DFT results

r2SCAN+rVV10 gives Ag2PbPdBr8 in P2/m, No. 10 a distance to the convex hull of 55 meV/atom, a cohesive energy of 2.64 eV atom⁻¹, a density of states at the Fermi level of 0.32 per eV per atom, a Sommerfeld constant without mass enhancement of 9.1 mJ/(mol K²), a theoretical density of 5.69 g cm⁻³ and a formation energy with SOC of -0.467 eV atom⁻¹.
r²SCAN gives Y2Ni3IrGe4 in P-4m2, No. 115 a distance to the convex hull of 15 meV/atom, a cohesive energy of 5.23 eV atom⁻¹, a density of states at the Fermi level of 0.43 per eV per atom, a Sommerfeld constant without mass enhancement of 10.2 mJ/(mol K²), a theoretical density of 8.61 g cm⁻³ and a formation energy with SOC of -0.748 eV atom⁻¹.
r²SCAN gives Y4ScAu5 in P4/mmm, No. 123 a distance to the convex hull of 41 meV/atom, a cohesive energy of 4.66 eV atom⁻¹, a density of states at the Fermi level of 0.53 per eV per atom, a Sommerfeld constant without mass enhancement of 12.5 mJ/(mol K²), a theoretical density of 10.32 g cm⁻³ and a formation energy with SOC of -0.927 eV atom⁻¹.
r2SCAN+rVV10 gives La4GeTe2Se in P2/m, No. 10 a distance to the convex hull of 1 meV/atom, a cohesive energy of 5.40 eV atom⁻¹, a density of states at the Fermi level of 0.44 per eV per atom, a Sommerfeld constant without mass enhancement of 8.24 mJ/(mol K²), a theoretical density of 6.31 g cm⁻³ and a formation energy with SOC of -1.813 eV atom⁻¹.
r²SCAN gives NbCoRu2 in P4/mmm a distance to the convex hull of 82 meV/atom, a cohesive energy of 6.05 eV atom⁻¹, a density of states at the Fermi level of 0.90 per eV per atom, a Sommerfeld constant without mass enhancement of 8.44 mJ/(mol K²) and a theoretical density of 10.65 g cm⁻³.
r²SCAN gives NiSnGe in F-43m, No. 216 a distance to the convex hull of 90 meV/atom, a cohesive energy of 4.02 eV atom⁻¹, a density of states at the Fermi level of 0.35 per eV per atom, a Sommerfeld constant without mass enhancement of 2.52 mJ/(mol K²), a theoretical density of 7.82 g cm⁻³ and a formation energy with SOC of -0.083 eV atom⁻¹.
r²SCAN predicts that CaMnGa4 in Pmma has a distance to the convex hull of 118 meV/atom, a cohesive energy of 3.06 eV atom⁻¹, a density of states at the Fermi level of 0.41 per eV per atom, a Sommerfeld constant without mass enhancement of 5.76 mJ/(mol K²) and a theoretical density of 5.69 g cm⁻³.
r²SCAN predicts that Hf4AuGeN2 in P-6m2, No. 187 has a distance to the convex hull of 116 meV/atom, a cohesive energy of 6.48 eV atom⁻¹, a density of states at the Fermi level of 0.33 per eV per atom, a Sommerfeld constant without mass enhancement of 6.24 mJ/(mol K²), a theoretical density of 13.55 g cm⁻³ and a formation energy with SOC of -1.199 eV atom⁻¹.
r²SCAN gives Y2Pt3AgSi4 in P-4m2, No. 115 a distance to the convex hull of 17 meV/atom, a cohesive energy of 5.67 eV atom⁻¹, a density of states at the Fermi level of 0.35 per eV per atom, a Sommerfeld constant without mass enhancement of 8.3 mJ/(mol K²), a theoretical density of 9.36 g cm⁻³ and a formation energy with SOC of -0.984 eV atom⁻¹.
r²SCAN predicts that Sc8Se3S4 in C2/m, No. 12 has a distance to the convex hull of 71 meV/atom, a cohesive energy of 5.27 eV atom⁻¹, a density of states at the Fermi level of 0.45 per eV per atom, a Sommerfeld constant without mass enhancement of 16.1 mJ/(mol K²) and a theoretical density of 4.07 g cm⁻³.
r²SCAN gives V3AlC2 in P63/mmc, No. 194 a distance to the convex hull of 4 meV/atom, a cohesive energy of 6.08 eV atom⁻¹, a density of states at the Fermi level of 0.49 per eV per atom, a Sommerfeld constant without mass enhancement of 6.96 mJ/(mol K²) and a theoretical density of 5.19 g cm⁻³.
r²SCAN predicts that LuMn4P2 in P42/mnm, No. 136 has a distance to the convex hull of 39 meV/atom, a cohesive energy of 4.15 eV atom⁻¹, a density of states at the Fermi level of 0.55 per eV per atom, a Sommerfeld constant without mass enhancement of 9.03 mJ/(mol K²) and a theoretical density of 7.74 g cm⁻³.
r²SCAN gives Y4MgGa12 in Im-3m, No. 229 a distance to the convex hull of 46 meV/atom, a cohesive energy of 3.61 eV atom⁻¹, a density of states at the Fermi level of 0.43 per eV per atom, a Sommerfeld constant without mass enhancement of 17.3 mJ/(mol K²) and a theoretical density of 6.12 g cm⁻³.
r²SCAN predicts that Ti4AlC2S in P-6m2, No. 187 has a distance to the convex hull of 8 meV/atom, a cohesive energy of 6.16 eV atom⁻¹, a density of states at the Fermi level of 0.25 per eV per atom, a Sommerfeld constant without mass enhancement of 4.64 mJ/(mol K²) and a theoretical density of 4.32 g cm⁻³.
r²SCAN gives ZnAl in R-3m a distance to the convex hull of 30 meV/atom, a cohesive energy of 2.50 eV atom⁻¹, a density of states at the Fermi level of 0.29 per eV per atom, a Sommerfeld constant without mass enhancement of 1.34 mJ/(mol K²) and a theoretical density of 5.02 g cm⁻³.
r2SCAN+rVV10 gives BaAu2SbSe4 in I222 a distance to the convex hull of 120 meV/atom, a cohesive energy of 3.57 eV atom⁻¹, a density of states at the Fermi level of 0.32 per eV per atom, a Sommerfeld constant without mass enhancement of 6.08 mJ/(mol K²), a theoretical density of 6.92 g cm⁻³ and a formation energy with SOC of -0.622 eV atom⁻¹.